According to DFT-r2SCAN, Ca2MgPd2 (Immm) has a states at the Fermi level of 0.41 per eV per atom.